[r²SCAN+U] CeOCl [P4/nmm]: gap slope with pressure = -48.6 meV/GPa, theoretical gap slope with log volume = 3.67 eV, theoretical least direct gap slope with log volume = 3.67 eV, log moment slope with log volume = 0.03, hydrostatic bulk modulus = 75.5 GPa